Calculated properties

With r2SCAN, we obtain for MnPt6Cu (space group Fm-3m, no. 225) a volume of the conventional unit cell (Z = 4) of 470.4 Å³.
With r²SCAN+rVV10, we obtain for C10H14O3S2 (space group P21, no. 4) a volume of the conventional unit cell (Z = 2) of 541.7 Å³.
Calculations on CdTl4P4S (space group R3m, no. 160) with r2SCAN yield a volume of the conventional unit cell (hexagonal axes, Z = 3) of 818.1 Å³.
With PBE+D3(BJ), we obtain for tetragonal iron monotelluride a volume of the conventional unit cell (4 atoms) of 81.51 Å³.
With HSE12s, we obtain for La3YLu2Se3S3 (space group Cm, no. 8) a volume of the conventional unit cell of 574.5 Å³, a number of atoms in the cell of 24 and a volume per atom of 23.94 Å³.
With r2SCAN, we obtain for Y3MnCo8 (space group R3m, no. 160) a volume of the conventional unit cell (hexagonal axes, 36 atoms) of 530.6 Å³.
Calculations on ZrTiMo2Si2 (space group Pmn21, no. 31) with r2SCAN yield a volume of the conventional unit cell of 192.2 Å³ and a number of formula units Z of 2.
Calculations on ZrTiNb2 (space group F-43m) with r2SCAN yield a volume of the conventional unit cell of 306.2 Å³ and a number of formula units Z of 4.
Calculations on Rh3NiGa2 (space group P-3m1, no. 164) with PBEsol yield a volume of the conventional unit cell of 77.75 Å³, a number of atoms in the cell of 6 and a volume per atom of 12.96 Å³.
Calculations on Na3As-type trilithium phosphide with SCAN yield a volume of the conventional unit cell of 117.4 Å³ and a number of atoms in the cell of 8.
With PET-MAD-S 1.6+D3(BJ) (machine-learned potential), we obtain for BiSbSTe2 (space group R3m) a volume of the conventional unit cell (hexagonal axes) of 457.9 Å³ and a number of atoms in the cell of 15.
Calculations on Cs2CeYSe4 (space group P-3m1, no. 164) with r²SCAN+rVV10 yield a volume of the conventional unit cell (Z = 1) of 266.8 Å³ and a volume per atom of 33.35 Å³.
With SevenNet-0 (machine-learned potential), we obtain for AgNbWO6 (space group R3, no. 146) a volume of the conventional unit cell (hexagonal axes) of 365.7 Å³ and a number of atoms in the cell of 27.
With PET-MAD-S 1.6 (machine-learned potential), we obtain for anti-NiAs-type niobium mononitride a volume of the conventional unit cell (4 atoms) of 42.87 Å³.
With PBEsol, we obtain for RhCu5 (space group C2/m, no. 12) a volume of the conventional unit cell (12 atoms) of 141.3 Å³.
With GFN1-xTB (tight binding), we obtain for SnSi2 (space group I4/mmm) a volume of the conventional unit cell (6 atoms) of 100.4 Å³.
Calculations on MgHf2Ir4Cd (space group I41/amd) with PBEsol yield a volume of the conventional unit cell of 514.6 Å³, a number of formula units Z of 4 and a volume per atom of 16.08 Å³.
With PBE, we obtain for BaPt (space group P-6m2) a volume of the conventional unit cell of 66.10 Å³ and a number of atoms in the cell of 2.
With r2SCAN, we obtain for CsMnVO4 (space group F-43m, no. 216) a volume of the conventional unit cell (28 atoms) of 604.8 Å³ and a volume per atom of 21.60 Å³.
With PBE+D3(BJ), we obtain for WReS3Te (space group P3m1) a volume of the conventional unit cell of 114.8 Å³ and a number of formula units Z of 1.
Calculations on half-Heusler ZrIrSb with r²SCAN+rVV10 yield a volume of the conventional unit cell of 251.4 Å³, a number of formula units Z of 4 and a volume per atom of 20.95 Å³.
With HSE06, we obtain for MgYPdAg (space group F-43m, no. 216) a volume of the conventional unit cell (16 atoms) of 324.2 Å³ and a volume per atom of 20.27 Å³.
With HSEsol, we obtain for MnCu2Ga (space group Fm-3m, no. 225) a volume of the conventional unit cell (16 atoms) of 209.8 Å³.
Calculations on Hg3OCl2 (space group Imma, no. 74) with r²SCAN+rVV10 yield a volume of the conventional unit cell (Z = 4) of 571.4 Å³ and a volume per atom of 23.81 Å³.